First-principles data

## Ag₂AlSnTe₄ (space group I4̄, #82)
r2SCAN+rVV10 results
energy above hull: 96 meV/atom
cohesive energy: 3.15 eV/atom
states at Fermi level: 0.56 per eV per atom
unenhanced Sommerfeld coefficient: 10.48 mJ/(mol K²)
density: 5.50 g/cm³
formation energy with spin-orbit coupling: -0.200 eV/atom

## Ba₄O₁₂PuRu₃ (space group R3̄m, #166)
r²SCAN results
energy above hull: 0.0 meV/atom
cohesive energy: 5.60 eV/atom
states at Fermi level: 0.18 per eV per atom
unenhanced Sommerfeld coefficient: 8.4 mJ/(mol K²)
density: 7.36 g/cm³
formation energy with spin-orbit coupling: -2.395 eV/atom

## Al₂Pt₉W (space group P4/mmm, #123)
r²SCAN results
energy above hull: 28 meV/atom
cohesive energy: 6.09 eV/atom
states at Fermi level: 0.49 per eV per atom
unenhanced Sommerfeld coefficient: 13.8 mJ/(mol K²)
density: 18.43 g/cm³
formation energy with spin-orbit coupling: -0.540 eV/atom

## Ta7Ru6B8 (space group P6/m)
r²SCAN results
energy above hull: 0.0 meV/atom
cohesive energy: 7.52 eV/atom
states at Fermi level: 0.43 per eV per atom
unenhanced Sommerfeld coefficient: 21.2 mJ/(mol K²)
density: 13.34 g/cm³
formation energy with spin-orbit coupling: -0.708 eV/atom